DFT results

With r2SCAN, we obtain for In2LaCa (P4/mmm, tetragonal) an energy above the convex hull of 19 meV per atom, an E_coh of 3.31 eV atom⁻¹, an electronic DOS g(E_F) of 0.52 per eV per atom, an unrenormalized Sommerfeld coefficient γ_0 of 4.92 mJ/(mol K²) and a density of 5.65 g/cm³.
Calculations on BiTeO4 (C2/c, monoclinic) with r2SCAN yield an energy above the convex hull of 135 meV per atom, an E_coh of 3.75 eV atom⁻¹, an electronic DOS g(E_F) of 0.15 per eV per atom, an unrenormalized Sommerfeld coefficient γ_0 of 2.16 mJ/(mol K²), a density of 7.64 g/cm³ and a DFT+SOC formation energy of -1.009 eV atom⁻¹.